With r2SCAN meta-GGA, we obtain for cubic HfCuAgZn intermetallic (space group F4̄3m) a Hf 5d orbital occupancy per atom of 3.6, a Hf 5d-band center vs. E_F (occupied states) of -2.35 eV, a Cu 3d orbital occupancy per atom of 9.7, a Cu 3d-band center vs. E_F (occupied states) of -3.28 eV, an Ag 4d orbital occupancy per atom of 9.7 and an Ag 4d-band center vs. E_F (occupied states) of -5.79 eV.
With LAK, we obtain for BaLu3 (space group P4/mmm) (remark: doubtful: it includes the strain energy of another functional's geometry) a formation energy from the elements of 0.26 eV atom⁻¹.
With r2SCAN+rVV10, we obtain for P21/m Ta2Se3(10-1) on P-6m2 TaN(10-10) an ideal work of separation of 0.486 J m⁻², a d_min (film–substrate) of 3.13 Å and a contact potential V_c of -0.881 eV.
Calculations on tetragonal Zr₄RhBi₂ intermetallic (space group I4/mcm) with r2SCAN meta-GGA yield a product of resistivity and electron mean free path along the least favourable axis of 87.3 ×10⁻¹⁶ Ω m².
With HSE06 hybrid DFT, we obtain for trigonal BaCuTeO₆ (space group P312) a magnitude of the largest Cu magnetic moment within atomic spheres of 0.50 μB and a magnitude of the largest O magnetic moment within atomic spheres of 0.22 μB.
With r2SCAN meta-GGA, we obtain for monoclinic Nb₄Pd₄Pt₃ intermetallic (space group C2/m) a bare conduction-electron plasma energy E_p of 4.80 eV, a minimum Drude plasma frequency over polarization directions of 2.20 eV, an energy of the lowest-lying plasmon of 11.56 eV, a negative of the ratio of the real to the imaginary part of the permittivity at 633 nm of 0.04, a solar absorptance α_s (opaque) of 38 % and a visible light transmission (VLT) through a 10 nm film of 20 %.
Calculations on the Co(Sn) defect in rhombohedral Sn₃TeSe₈ (space group R3̄m) (in the growth regime where the defect forms most readily) with r2SCAN+rVV10 with HSE06 band edges yield a formation energy with the Fermi level at midgap of 0.54 eV.
As measured, Pb6MoO6(BO3)2 (phase not stated) has a density of 7.546 g/cm³ (X-ray density, X-ray structure determination). Calculations on orthorhombic Pb₆MoO₆(BO₃)₂ (space group Cmcm) with r2SCAN+rVV10 yield an energy above the convex hull of 0.0 meV/atom, a cohesion energy of 5.24 eV atom⁻¹, a density of 7.63 g/cm3 and a heat of formation with spin-orbit effects included of -1.759 eV atom⁻¹.
With DFT (PBEsol), we obtain for the neutral v(Nb) defect in rhombohedral calcium hafnium niobium nitride (Ca₄HfNb₃N₈) (space group R3̄m) (32-site supercell, all Δμ = 0 relative to the elemental phases) (remark: doubtful: this method may have relaxed the cell to another structure than the given one) a formation energy E_f of 6.64 eV.
With r2SCAN+rVV10, we obtain for tetragonal V₂NiPd₅ intermetallic (space group I4/mmm) (remark: doubtful) a net magnetic moment μ of 0.32 μB per atom.
With r2SCAN+rVV10, we obtain for monoclinic C₁₀H₈BrS₈ (space group C2/c) a reflectance (λ = 450 nm) of 17 %, a reflectance (λ = 550 nm) of 13 %, a reflectance (λ = 633 nm) of 11 % and a reflectance (λ = 650 nm) of 11 %.
With HSE06 hybrid DFT, we obtain for trigonal In₁₂(NF₆)(PF₆)₁₁ (space group P3̄m1) a computed band gap of 1.84 eV.
With r2SCAN meta-GGA, we obtain for tetragonal scandium gallium nitride (Sc₇GaN₈) (space group I4/mmm) a CBM effective mass of 0.27 m_0.
With r2SCAN meta-GGA, we obtain for La2FeAlO6 (space group R-3) a mean atomic volume of 11.6 A^3/atom.
With r2SCAN with HSE06 band edges, we obtain for Y vacancy in YScO2Se (space group P21/m) (remark: further charges may be stable) a full width at half maximum of the emission band at 300 K for electron capture at charge -2 of 0.47 eV.
With r2SCAN+rVV10 shifted to the HSE06 gap, we obtain for orthorhombic K₂SiP₂ (space group Ibam) a computed energy difference ΔE (absorption onset minus band gap) of 0.60 eV, a photon energy at which the direct absorption coefficient reaches 10 μm⁻¹ of 3.06 eV, an optical absorption coefficient for vertical transitions at a wavelength of 589 nm of 0.00 per μm and an ideal solar cell efficiency for a 0.5 μm thick absorber with direct absorption only of 7.7 %.
Calculations on monoclinic lanthanum gold oxide (LaAu₂O₄) (space group C2/c) (temperature: 600 K) with r2SCAN meta-GGA yield a lattice thermal conductivity (κ_l) along [100] of 4.0 W m-1 K-1, a lattice thermal conductivity along [010] of 4.1 W m-1 K-1 and a lattice thermal conductivity along the c axis of 4.0 W m-1 K-1.
Calculations on monoclinic potassium palladium fluoride (K₃PdF₆) (space group P2₁/c) with r2SCAN meta-GGA yield a stiffness matrix element C44 of 13.0 GPa, a stiffness matrix element C55 of 9.2 GPa, a stiffness matrix element C66 of 14.2 GPa, a stiffness matrix element C15 of -1.9 GPa, a stiffness matrix element C25 of -3.2 GPa and a stiffness matrix element C35 of 4.7 GPa.
With r2SCAN and r2SCAN+rVV10, we obtain for orthorhombic Cu₃TaTe₂Se₂ (space group Cmm2) a maximum Pockels coefficient r_max of 1.61 pm/V, a largest product of the cubed refractive index and the Pockels coefficient of 36.2 pm/V and a maximum n³r/ε with ε along the applied field of 4.30 pm/V.
Calculations on orthorhombic Ho₂Au intermetallic (space group Pnma) with r2SCAN meta-GGA yield a DOS at E_F with SOC of 0.77 per eV per atom.
Calculations on monoclinic tantalum niobium oxide (TaNbO₅) (space group Cc) with r2SCAN+rVV10 yield a mean atomic volume of 11.8 A^3/atom.
With r2SCAN+U, we obtain for FrV(PO4)2 (space group C2/m) an EFG tensor eigenvalue V_zz for P of -4.87 ×10²¹ V/m² and an EFG asymmetry parameter η at the P site of 0.29.
Calculations on hexagonal barium rhodium tantalum oxide (Ba₂RhTaO₆) (space group P6₃/mmc) with r2SCAN meta-GGA yield an energy separation between the two highest valence bands of 0.00 eV.
With r2SCAN meta-GGA, we obtain for tetragonal Ta₃Fe₂Ru intermetallic (space group P4/mmm) a log-log slope of magnetic moment versus volume of 2.13 and a bulk modulus (K) of 232 GPa.
Calculations on monoclinic cesium chromium selenide (CsCr₅Se₈) (space group C2/m) (at 1.5 GPa) with r2SCAN meta-GGA yield a maximum site-projected spin moment of 3.177 μB.
Calculations on a film of ZrRu(100) on NiSi(011) with r2SCAN+rVV10 yield an ideal work of separation of 4.17 J m⁻², a d_min (film–substrate) of 2.34 Å and a contact potential V_c of -0.658 eV.
In experiments on CuGaTe2 (I-42d), the band gap is 1.24 eV (chalcopyrite, direct) and the density is 5.99 g/cm³ (chalcopyrite). With HSE06 hybrid DFT, we obtain for chalcopyrite copper gallium telluride (space group I4̄2d) a computed smallest direct band-gap energy E_g,dir of 1.33 eV and a density of 5.84 g/cm3.
With r2SCAN+rVV10, we obtain for triclinic SrAsS₃ (space group P1) a CBM effective mass of 1.10 m_0.
Calculations on tetragonal Sc₄NiAg₃ intermetallic (space group P4/mmm) with r2SCAN meta-GGA yield a reflectance (λ = 450 nm) of 36 %, a reflectance (λ = 550 nm) of 34 %, a reflectance (λ = 633 nm) of 42 % and a reflectance (λ = 650 nm) of 45 %.
With DFT (PBEsol), we obtain for B2 RhY (space group Pm3̄m) a Hill-averaged shear modulus G_H of 37.55 GPa, a polycrystalline Young's modulus (Hill) of 102.1 GPa, an elastic stiffness coefficient c11 of 165.7 GPa, an elastic stiffness coefficient c12 of 99.49 GPa, an elastic stiffness coefficient c44 of 40.85 GPa and a Poisson's ratio (Voigt–Reuss–Hill average) of 0.360.
Calculations on Hf3CoBi (space group P21/m) with r2SCAN meta-GGA yield a Hf 5d orbital occupancy per atom of 3.1, a Hf 5d-band center vs. E_F (occupied states) of -2.02 eV, a Co 3d orbital occupancy per atom of 7.9, a Co 3d-band center vs. E_F (occupied states) of -2.14 eV, a Bi 6s orbital occupancy per atom of 1.6 and a Bi 6s-band center vs. E_F (occupied states) of -11.79 eV.
Calculations on tetragonal HfTi₃Ir₂Al₁₆ intermetallic (space group I4mm) with HSE06 hybrid DFT yield a density of states within about 0.4 eV of the Fermi energy of 0.338 states/eV per atom and a mixing energy relative to Hf₂IrAl₈ and Ti₂IrAl₈ in the P4/mmm structure of 2.543 meV/atom.